Computed values

- Sc2TeO6 (space group P321): DFT (r2SCAN) density 4.88 g/cm³, energy above competing phases -77 meV/atom, cohesive energy 5.74 eV/atom
- glassy Ge–Pb–O (28.1 at.% Ge, 7.9 at.% Pb and 64 at.% O): r2SCAN+rVV10 (remark: a learned potential made the glass) density 5.01 g/cm³
- Cs2UI5Br (space group Cm): r2SCAN+U density 4.72 g/cm³
- In4Bi3Sb (space group P-43m): r2SCAN+rVV10 density 6.77 g/cm³, energy above competing phases 3 meV/atom, cohesive energy 2.70 eV/atom, states at Fermi level 0.009 per eV per atom
- CaRh5 (space group P6/mmm): DFT (r2SCAN) density 9.127 g/cm³, mean distance to the nearest neighbour 2.680 Å, lattice constant a 5.226 Å, lattice constant c 4.266 Å, mean distance from the Rh site to its first shell of neighbours 2.613 Å
- TlGeTe2 (space group P21/c): r2SCAN+rVV10 density 6.26 g/cm³, energy above competing phases 24 meV/atom, cohesive energy 3.03 eV/atom
- K2RuTaO6 (space group Cmmm): DFT (r2SCAN) density 6.21 g/cm³, energy above competing phases 25 meV/atom, cohesive energy 5.45 eV/atom
- glassy GeSbSe (atomic ratio Ge:Sb:Se = 35:34:31): r2SCAN+rVV10 (remark: a learned potential made the glass) density 5.358 g/cm³, Young's modulus 35.620 GPa, mean coordination 3.090, mean bond length 2.614 Å, formation energy -0.012 eV/atom
- LaCo2As3 (space group P21): r2SCAN+rVV10 density 7.17 g/cm³, energy above competing phases 73 meV/atom, cohesive energy 4.59 eV/atom, states at Fermi level 0.30 per eV per atom
- NbN (space group Fm-3m): DFT (r2SCAN) density 8.27 g/cm³, energy above competing phases 231 meV/atom, cohesive energy 6.72 eV/atom, states at Fermi level 0.43 per eV per atom [experiment: density = 8.4 g/cm³ (NaCl type), cohesive energy = 7.405 eV per atom (NaCl type)]
- glassy Si–Ti–O (26.7 at.% Si, 6.7 at.% Ti and 66.7 at.% O): r2SCAN+rVV10 (remark: a learned potential made the glass; the cells have voids) density 2.43 g/cm³
- Zn3N2 (space group R-3m): DFT (r2SCAN) density 5.75 g/cm³, energy above competing phases -19 meV/atom, cohesive energy 2.82 eV/atom [experiment: Zn3N2 (cubic, Ia-3): density = 6.22 g/cm³ (298 K)]
- Ba2ZrMoO6 (space group I4/mmm): r2SCAN+U density 6.50 g/cm³, energy above competing phases 2 meV/atom
- glassy AsSbTe (atomic ratio As:Sb:Te = 45:13:42): a learned potential density 5.470 g/cm³, number density 31.939 atoms/nm³, mean coordination 2.797
- Sc4C3 (space group I-43d), +1% equibiaxial strain in (001): hybrid DFT (HSE06) density 3.780 g/cm³, mean distance to the nearest neighbour 2.245 Å, shortest distance from Sc to its first shell of neighbours 2.244 Å, longest distance from Sc to its first shell of neighbours 2.259 Å, strain normal to the (001) plane -0.595 %
- 27R-silicon carbide: DFT (r2SCAN) density 3.22 g/cm³, energy above competing phases -299 meV/atom, cohesive energy 6.44 eV/atom [experiment: density = 3.21 g/cm³ (27R); SiC (phase not stated): cohesive energy = 1180 kJ/mol, or 6.115 eV per atom]